First-principles data

VNO5 (P4/nmm) | HSE06+D3 | calculated density: 3.269 g cm⁻³ | nearest-neighbor distance averaged over all atoms: 1.411 angstrom | cell length a: 5.827 angstrom | average of the 4 shortest interatomic distances from the N site: 1.357 angstrom